Calculations on Hf2NbVN2 (space group Pm) with PBEsol+DMFT yield an electronic specific heat coefficient C$_{el}$/T of 6.006 mJ/(mol K²).

Calculations on rock-salt YAs (space group Fm-3m) with r²SCAN yield an E above hull of 0.0 meV atom⁻¹, a cohesive energy of 5.31 eV per atom, an electronic density of states at the Fermi level N(E$_{F}$) of 0.08 per eV per atom, a Sommerfeld constant without mass enhancement of 0.36 mJ/(mol K²) and a mass density of 5.51 g cm⁻³. Experiment gives it a cohesive energy of 1043 kJ/mol (heats of formation) and a density of 5.59 g/cm³ (cubic).

Calculations on TiPtGe (space group P2$_{1}$/m) (keeping the VPtGe lattice) with PBEsol+DMFT yield an electronic specific heat coefficient C$_{el}$/T of 4.953 mJ/(mol K²).

Calculations on Sr$_{6}$IrPd (space group C2/m) with r2SCAN+rVV10 yield an E above hull of 36 meV atom⁻¹, a cohesive energy of 3.19 eV per atom, an electronic density of states at the Fermi level N(E$_{F}$) of 0.54 per eV per atom, a Sommerfeld constant without mass enhancement of 10.24 mJ/(mol K²), a mass density of 4.11 g cm⁻³ and a ΔH$_{f}$ (incl. SOC) of -0.207 eV per atom.

Calculations on BaIrGa (space group P6$_{3}$/mmc) with r²SCAN yield an E above hull of 61 meV atom⁻¹, a cohesive energy of 4.51 eV per atom, an electronic density of states at the Fermi level N(E$_{F}$) of 0.37 per eV per atom, a Sommerfeld constant without mass enhancement of 2.64 mJ/(mol K²), a mass density of 8.54 g cm⁻³ and a ΔH$_{f}$ (incl. SOC) of -0.482 eV per atom.

With PBEsol+DMFT, we obtain for Mg3NbAu4 (space group P4/mmm) an electronic specific heat coefficient C$_{el}$/T of 8.704 mJ/(mol K²).

With r²SCAN, we obtain for Pd$_{3}$Pt$_{7}$Cu$_{2}$ (space group P2/m) an E above hull of 96 meV atom⁻¹, a cohesive energy of 5.00 eV per atom, an electronic density of states at the Fermi level N(E$_{F}$) of 1.27 per eV per atom, a Sommerfeld constant without mass enhancement of 35.8 mJ/(mol K²), a mass density of 16.83 g cm⁻³ and a ΔH$_{f}$ (incl. SOC) of -0.009 eV per atom.

Calculations on Sc$_{3}$Ir$_{4}$Si$_{4}$ (space group Immm) with r²SCAN yield an E above hull of 82 meV atom⁻¹, a cohesive energy of 6.46 eV per atom, an electronic density of states at the Fermi level N(E$_{F}$) of 0.36 per eV per atom, a Sommerfeld constant without mass enhancement of 9.3 mJ/(mol K²), a mass density of 9.80 g cm⁻³ and a ΔH$_{f}$ (incl. SOC) of -1.062 eV per atom.

Calculations on Pd7O8 (space group Pm-3) with r²SCAN yield an E above hull of 73 meV atom⁻¹, a cohesive energy of 3.92 eV per atom, an electronic density of states at the Fermi level N(E$_{F}$) of 0.30 per eV per atom, a Sommerfeld constant without mass enhancement of 10.8 mJ/(mol K²) and a mass density of 7.94 g cm⁻³.

Calculations on Cu$_{2}$ZnSnSe$_{2}$S$_{2}$ (space group C2) with r2SCAN, quasi-harmonic to first order, at constant pressure, with the electrons' part, if any yield a heat capacity at constant pressure at 300 K (r2SCAN) of 188.8 J/(mol K).

With r2SCAN+rVV10, we obtain for amorphous Pb$_{0.5}$Bi$_{0.3}$Te$_{0.2}$O$_{1.35}$ (remark: a learned potential made the glass) a vibrational entropy at 300 K of 3.84 k_B per atom and an energy of zero-point motion of 47.0 meV atom⁻¹.

With PBEsol+DMFT, we obtain for NbC (space group P-6m2) an electronic specific heat coefficient C$_{el}$/T of 4.312 mJ/(mol K²). When NbC (Fm-3m) is measured, the Sommerfeld coefficient is 2.84 mJ/(mol K²) (nearly stoichiometric, composition closest to 1:1).

With r²SCAN, we obtain for Y$_{2}$MoAl$_{3}$ (space group R-3m) an E above hull of 40 meV atom⁻¹, a cohesive energy of 4.53 eV per atom, an electronic density of states at the Fermi level N(E$_{F}$) of 0.60 per eV per atom, a Sommerfeld constant without mass enhancement of 8.52 mJ/(mol K²) and a mass density of 4.88 g cm⁻³.

With r²SCAN, we obtain for AgAu$_{2}$Al$_{2}$ (space group P-1) an E above hull of 84 meV atom⁻¹, a cohesive energy of 3.63 eV per atom, an electronic density of states at the Fermi level N(E$_{F}$) of 0.22 per eV per atom, a Sommerfeld constant without mass enhancement of 2.55 mJ/(mol K²), a mass density of 10.92 g cm⁻³ and a ΔH$_{f}$ (incl. SOC) of -0.265 eV per atom.

Calculations on amorphous Fe$_{0.45}$Co$_{0.28}$Al$_{0.15}$Zr$_{0.12}$ with r²SCAN (remark: a learned potential made the glass) yield a vibrational entropy at 300 K of 3.55 k_B per atom and an energy of zero-point motion of 37.4 meV atom⁻¹.

With r²SCAN, we obtain for zabuyelite (Li$_{2}$CO$_{3}$) (space group C2/c) a S$_{vib}$(50 K) of 4.2 J/(mol K), a S$_{vib}$(100 K) of 18.6 J/(mol K), a S$_{vib}$(200 K) of 54.0 J/(mol K), a S$_{vib}$(298 K) of 85.8 J/(mol K), a S$_{vib}$(600 K) of 162.0 J/(mol K) and a S$_{vib}$(1000 K) of 229.2 J/(mol K). In the lab, Li2CO3 (C2/c) shows a standard entropy of 90.4 J/(mol K) (monoclinic, 298 K).

Calculations on Sc$_{2}$V$_{4}$Si$_{3}$C$_{3}$ (space group C2/c) with r²SCAN yield an E above hull of 30 meV atom⁻¹, a cohesive energy of 5.98 eV per atom, an electronic density of states at the Fermi level N(E$_{F}$) of 0.63 per eV per atom, a Sommerfeld constant without mass enhancement of 17.8 mJ/(mol K²) and a mass density of 4.65 g cm⁻³.

Calculations on Ca$_{3}$Y$_{2}$Pt$_{4}$ (space group P2$_{1}$/c) with r²SCAN yield an E above hull of 48 meV atom⁻¹, a cohesive energy of 5.19 eV per atom, an electronic density of states at the Fermi level N(E$_{F}$) of 0.44 per eV per atom, a Sommerfeld constant without mass enhancement of 9.36 mJ/(mol K²), a mass density of 8.63 g cm⁻³ and a ΔH$_{f}$ (incl. SOC) of -1.014 eV per atom.

With r²SCAN, we obtain for AgCuSe$_{4}$ (space group P2/c) an E above hull of 24 meV atom⁻¹, a cohesive energy of 2.90 eV per atom, an electronic density of states at the Fermi level N(E$_{F}$) of 0.10 per eV per atom, a Sommerfeld constant without mass enhancement of 1.38 mJ/(mol K²) and a mass density of 6.01 g cm⁻³.

With r2SCAN+U, we obtain for MgMn$_{5}$O$_{8}$ (space group I-4m2) a constant-volume heat capacity at 50 K of 25 J/(mol K), a constant-volume heat capacity at 100 K of 92 J/(mol K), a constant-volume heat capacity at 200 K of 204 J/(mol K), a constant-volume heat capacity at 298 K of 265 J/(mol K), a constant-volume heat capacity at 600 K of 323 J/(mol K) and a constant-volume heat capacity at 1000 K of 340 J/(mol K).

Calculations on Sr$_{8}$Pt$_{2}$Au (space group C2/m) with r²SCAN yield an E above hull of 34 meV atom⁻¹, a cohesive energy of 3.19 eV per atom, an electronic density of states at the Fermi level N(E$_{F}$) of 0.63 per eV per atom, a Sommerfeld constant without mass enhancement of 16.3 mJ/(mol K²), a mass density of 4.75 g cm⁻³ and a ΔH$_{f}$ (incl. SOC) of -0.519 eV per atom.

Calculations on LaPtGe (space group I4$_{1}$md) with r²SCAN yield a Cp at 300 K of 75.0 J/(mol K), a specific heat c at T = 300 K of 0.184 kJ/(kg K) and an electronic specific heat C$_{el}$ of 1.2 J/(mol K).

With r²SCAN, we obtain for YMnSi (space group Pnma) an E above hull of 16 meV atom⁻¹, a cohesive energy of 4.66 eV per atom, an electronic density of states at the Fermi level N(E$_{F}$) of 0.79 per eV per atom, a Sommerfeld constant without mass enhancement of 5.61 mJ/(mol K²) and a mass density of 4.96 g cm⁻³.

With PBEsol+DMFT, we obtain for MnAl$_{2}$ (space group P4/mmm) an electronic specific heat coefficient C$_{el}$/T of 21.534 mJ/(mol K²).

Calculations on V$_{2}$Co$_{2}$Ni$_{5}$ (space group P-1) with r²SCAN yield an E above hull of 102 meV atom⁻¹, a cohesive energy of 4.75 eV per atom, an electronic density of states at the Fermi level N(E$_{F}$) of 0.95 per eV per atom, a Sommerfeld constant without mass enhancement of 20.25 mJ/(mol K²) and a mass density of 8.62 g cm⁻³.

With r²SCAN, we obtain for TiRhCu2 (space group I4/mmm) an E above hull of 0.0 meV atom⁻¹, a cohesive energy of 4.89 eV per atom, an electronic density of states at the Fermi level N(E$_{F}$) of 0.43 per eV per atom, a Sommerfeld constant without mass enhancement of 4.04 mJ/(mol K²) and a mass density of 8.89 g cm⁻³.

With r²SCAN, we obtain for Li$_{4}$Y$_{3}$ThS$_{8}$ (space group R-3m) an E above hull of 36 meV atom⁻¹, a cohesive energy of 5.06 eV per atom, an electronic density of states at the Fermi level N(E$_{F}$) of 0.23 per eV per atom, a Sommerfeld constant without mass enhancement of 8.6 mJ/(mol K²), a mass density of 3.93 g cm⁻³ and a ΔH$_{f}$ (incl. SOC) of -2.046 eV per atom.

With r2SCAN+U, we obtain for MnO(SeO$_{4}$) (space group C2/c) a constant-volume heat capacity at 50 K of 14.0 J/(mol K), a constant-volume heat capacity at 100 K of 45.5 J/(mol K), a constant-volume heat capacity at 200 K of 94.5 J/(mol K), a constant-volume heat capacity at 298 K of 123.2 J/(mol K), a constant-volume heat capacity at 600 K of 156.8 J/(mol K) and a constant-volume heat capacity at 1000 K of 168.0 J/(mol K).

With r²SCAN, we obtain for Ni$_{3}$Mn$_{3}$S$_{8}$ (space group R-3m) an E above hull of 20 meV atom⁻¹, a cohesive energy of 4.10 eV per atom, an electronic density of states at the Fermi level N(E$_{F}$) of 0.41 per eV per atom, a Sommerfeld constant without mass enhancement of 13.4 mJ/(mol K²) and a mass density of 4.41 g cm⁻³.

With r2SCAN+U, we obtain for Sr$_{6}$YCr(BO$_{3}$)$_{6}$ (space group R-3) a constant-volume heat capacity at 50 K of 93 J/(mol K), a constant-volume heat capacity at 100 K of 250 J/(mol K), a constant-volume heat capacity at 200 K of 435 J/(mol K), a constant-volume heat capacity at 298 K of 538 J/(mol K), a constant-volume heat capacity at 600 K of 691 J/(mol K) and a constant-volume heat capacity at 1000 K of 752 J/(mol K).

Calculations on La$_{8}$CoNiPt$_{2}$ (space group P2/m) with r²SCAN yield an E above hull of 99 meV atom⁻¹, a cohesive energy of 4.79 eV per atom, an electronic density of states at the Fermi level N(E$_{F}$) of 0.77 per eV per atom, a Sommerfeld constant without mass enhancement of 21.8 mJ/(mol K²), a mass density of 7.08 g cm⁻³ and a ΔH$_{f}$ (incl. SOC) of -0.429 eV per atom.

With r²SCAN, we obtain for Co2VSi (space group Fm-3m) a constant-volume heat capacity at 50 K of 9.6 J/(mol K), a constant-volume heat capacity at 100 K of 41.6 J/(mol K), a constant-volume heat capacity at 200 K of 76.8 J/(mol K), a constant-volume heat capacity at 298 K of 88.4 J/(mol K), a constant-volume heat capacity at 600 K of 96.8 J/(mol K) and a constant-volume heat capacity at 1000 K of 98.8 J/(mol K).